amorphous Ge40S60 was studied in r²SCAN with HSE06's shift (remark: a learned potential made the glass; this method failed a lab check: Tauc gap, between like materials), where its calculated Tauc gap energy E_T equals 1.690 eV. Within r²SCAN with HSE06's shift, amorphous 87.7HfO2-7La2O3-5.3SiO2 (mol%) (remark: a learned potential made the glass) is found to have a calculated Tauc gap energy E_T of 5.53 eV and a refractive index at 633 nm of 2.046. Within r²SCAN with HSE06's shift, amorphous Si17Se83 (remark: a learned potential made the glass; this method failed a lab check: Tauc gap, between like materials) is found to have a calculated Tauc gap energy E_T of 1.763 eV. Within r²SCAN with HSE06's shift, amorphous Ge30Sb15Se37Te18 (remark: a learned potential made the glass; this method failed a lab check: Tauc gap, between like materials) is found to have a calculated Tauc gap energy E_T of 0.904 eV. Within r²SCAN with HSE06's shift, amorphous Si0.93B0.07O1.13N0.557 (remark: a learned potential made the glass) is found to have a calculated Tauc gap energy E_T of 4.944 eV and a refractive index at 633 nm of 1.646. amorphous 72ZrO2-16HfO2-12SiO2 (mol%) was studied in r²SCAN with HSE06's shift (remark: a learned potential made the glass), where its calculated Tauc gap energy E_T equals 5.172 eV and its refractive index at 633 nm equals 2.109. amorphous Y51La40Nb9 oxide was studied in r²SCAN with HSE06's shift (remark: a learned potential made the glass), where its calculated Tauc gap energy E_T equals 4.717 eV and its refractive index at 633 nm equals 2.055. amorphous Al0.4Y0.21Si0.2Hf0.19O1.362N0.222 was studied in r²SCAN with HSE06's shift (remark: a learned potential made the glass), where its calculated Tauc gap energy E_T equals 4.771 eV and its refractive index at 633 nm equals 1.879. Within r²SCAN with HSE06's shift, amorphous Ge15Sb7As5Se73 (remark: a learned potential made the glass; this method failed a lab check: Tauc gap, between like materials) is found to have a calculated Tauc gap energy E_T of 1.581 eV. amorphous Si36Se55Te9 was studied in r²SCAN with HSE06's shift (remark: a learned potential made the glass; this method failed a lab check: Tauc gap, between like materials), where its calculated Tauc gap energy E_T equals 2.298 eV. amorphous Ge21As18Se61 was studied in r²SCAN with HSE06's shift (remark: a learned potential made the glass; this method failed a lab check: Tauc gap, between like materials), where its calculated Tauc gap energy E_T equals 1.700 eV. amorphous As50Sn15Sb5Se30 was studied in r²SCAN with HSE06's shift (remark: a learned potential made the glass; this method failed a lab check: Tauc gap, between like materials), where its calculated Tauc gap energy E_T equals 0.603 eV. amorphous Si23Ge22S55 was studied in r²SCAN with HSE06's shift (remark: a learned potential made the glass; this method failed a lab check: Tauc gap, between like materials), where its calculated Tauc gap energy E_T equals 1.474 eV. amorphous Al0.54Mg0.46O0.788N0.322 was studied in r²SCAN with HSE06's shift (remark: a learned potential made the glass), where its calculated Tauc gap energy E_T equals 3.665 eV and its refractive index at 633 nm equals 1.805. amorphous As39Sb16Ge8Te37 was studied in r²SCAN with HSE06's shift (remark: a learned potential made the glass; this method failed a lab check: Tauc gap, between like materials), where its calculated Tauc gap energy E_T equals 0.549 eV. amorphous Hf0.48Al0.36Si0.16O1.535N0.19 was studied in r²SCAN with HSE06's shift (remark: a learned potential made the glass), where its calculated Tauc gap energy E_T equals 4.907 eV and its refractive index at 633 nm equals 1.946. amorphous Si0.89B0.11O0.564N0.921 was studied in r²SCAN with HSE06's shift (remark: a learned potential made the glass), where its calculated Tauc gap energy E_T equals 4.878 eV and its refractive index at 633 nm equals 1.836.